DFT results

r2SCAN run on Mg6Ga8Al (R-3) finished: unit-cell volume (hexagonal axes) = 884.7 Å³, number of atoms in the cell = 45
SevenNet-l3i5 (machine-learned potential) run on Ru-Cd-Al compound Ru2CdAl3 (Cmmm, no. 65) finished: unit-cell volume (12 atoms) = 176.8 Å³, volume per atom = 14.73 Å³
PBEsol run on Pt-Hg compound Pt3Hg (Pm-3m, no. 221) finished: unit-cell volume (Z = 1) = 64.36 Å³
r2SCAN run on Y2Cd3Si2 (C2/m) finished: unit-cell volume = 300.4 Å³, number of atoms in the cell = 14
HSE06 run on CdBeSeTe (Pmm2, no. 25) finished: unit-cell volume (4 atoms) = 101.3 Å³
r2SCAN run on CsPdSi (C2/m) finished: unit-cell volume = 474.8 Å³, number of formula units Z = 4, volume per atom = 39.57 Å³
PBE run on TaAl12 (Im-3) finished: unit-cell volume = 449.8 Å³, number of atoms in the cell = 26
SevenNet-l3i5 (machine-learned potential) run on HfZr3Se8 (hafnium zirconium selenide) (Pmm2, no. 25) (remark: doubtful: it relaxed to a cell whose proportions differ from the given one's by over 8%) finished: unit-cell volume (12 atoms) = 288.9 Å³
r2SCAN+D3(BJ) run on Hf-V-W compound Hf2V2W3 (R-3m, no. 166) finished: unit-cell volume (hexagonal axes, Z = 3) = 340.8 Å³, volume per atom = 16.23 Å³
r2SCAN run on Ba-Au-In compound BaAu2In (R-3m, no. 166) finished: unit-cell volume (hexagonal axes) = 334.0 Å³, number of atoms in the cell = 12
LDA run on CsRb2InCl4 (cesium rubidium indium chloride) (P2/m, no. 10) finished: unit-cell volume = 261.1 Å³, number of formula units Z = 1
r2SCAN-L run on Mg2BeTe3 (magnesium beryllium telluride) (Cc, no. 9) finished: unit-cell volume = 703.4 Å³, number of formula units Z = 4
r2SCAN run on CaLu2O4 (calcium lutetium oxide) (Cmcm, no. 63) finished: unit-cell volume = 373.0 Å³, number of atoms in the cell = 28, volume per atom = 13.32 Å³
PBE run on Be3InPBi2 (P-6m2, no. 187) finished: unit-cell volume (7 atoms) = 155.5 Å³
PET-OMat-S (machine-learned potential) run on Pb7S2Se2Te3 (R-3m, no. 166) finished: unit-cell volume (hexagonal axes) = 1316 Å³, number of formula units Z = 3, volume per atom = 31.33 Å³
EAM (force field) run on Pt-Ni-Al compound PtNi3Al4 (Im-3m, no. 229) finished: unit-cell volume (Z = 2) = 214.6 Å³